Q: What does r2SCAN give for YAg2Au8 (#12)?
A: The resistivity times mean free path along worst axis is 19.8 ×10⁻¹⁶ Ω m².

Task: estimate the r2SCAN result for Ta3V3Sb2 (#155).
Answer: elastic constant (C11) 299 GPa, elastic constant (C12) 125 GPa, elastic constant (C13) 142 GPa, elastic constant (C33) 290 GPa, elastic constant (C44) 108 GPa and elastic constant (C14) 30.8 GPa

Task: estimate the r2SCAN result for NpFeRh2 (P4/mmm).
Answer: field gradient Vzz (Fe) 2.08 ×10²¹ V/m², field gradient's asymmetry (Fe) 0.00, field gradient Vzz (Rh) -10.5 ×10²¹ V/m² and field gradient's asymmetry (Rh) 0.31

Task: estimate the r2SCAN result for Pt in dilute solid solution in Ru15PtB24 (#156).
Answer: heat of solution of the dopant 0.99 eV, heat of solution of the dopant at saturation 1.37 eV, change of volume by one atom of the dopant 2.6 Å³ and binding energy of the dopant with a vacancy 0.79 eV

Task: estimate the r2SCAN result for a BaYMn2O5(001) slab (#123) (terminated by BaO over Mn).
Answer: work function 1.72 eV

Q: What does HSE06 give for Ba2GaTiSe5 (#36)?
A: The sizes of the largest moments within atomic spheres (Ti) is 0.85 μB.

Task: estimate the r2SCAN+U result for Ni7Fe10O24 (#12).
Answer: formation energy -1.43 eV/atom

Q: What does r2SCAN give for YGeF7 (#4)?
A: The energy above hull is 11 meV/atom, the cohesive energy is 5.05 eV/atom and the density is 4.08 g/cm³.

Task: estimate the MS1 result for Mg2NbN3 (C2/c).
Answer: volume 12.3 Å³/atom

Q: What does r2SCAN give for HfW4Si3C8 (#156) (+3% biaxial strain parallel to (0001))?
A: The lattice constant a is 3.260 Å, the lattice constant c is 22.15 Å, the density is 8.916 g/cm³, the mean distance to the nearest neighbour is 1.978 Å, the shortest distance from C to its first shell of neighbours is 1.921 Å and the longest distance from C to its first shell of neighbours is 2.204 Å.

Q: What does r2SCAN give for Ti4CN2 (Cmcm)?
A: The reflectance (450 nm) is 46 %, the reflectance (550 nm) is 53 %, the reflectance (633 nm) is 56 % and the reflectance (650 nm) is 57 %.

Task: estimate the r2SCAN result for Ca5PuS6 (#12).
Answer: formation energy -2.37 eV/atom

Q: What does r2SCAN+U give for KCeP4O12 (#14)?
A: The electron density of states mass is 27 m_e, the effective density of conduction states at 300 K is 3.5e+21 per cm³, the distance to the next conduction band of its spin is 0.00 eV, the distance to the conduction bottom of the other spin is 0.89 eV, the hole density of states mass is 24 m_e and the effective density of valence states at 300 K is 2.9e+21 per cm³.

Q: What does r2SCAN+SOC give for MgCrPd14 (#123)?
A: The spin magnetisation is 0.11 T.

Q: What does r2SCAN give for Li5Lu3HfPt12Be49Zn2 (#25)?
A: The density is 8.28 g/cm³, the energy above competing phases is 32 meV/atom and the cohesive energy is 4.43 eV/atom.

Task: estimate the r2SCAN result for NaGdHgPb (#216).
Answer: states at Fermi level with spin-orbit coupling 0.12 per eV per atom